Computed values

the study of a defect in DD-RSH-CAM (with r2SCAN's lattice and size correction) predicts that interstitial H in RbGa3O5 in P212121 has a defect's donor level by DD-RSH-CAM, below the conduction-band bottom of 0.81 eV, a defect's acceptor level by DD-RSH-CAM, above the valence-band top of 5.61 eV, a defect's deepest level by DD-RSH-CAM, from the nearer band edge of 0.81 eV and a formation energy of interstitial H⁺ at the valence-band top, from H2 gas, by DD-RSH-CAM of -4.14 eV.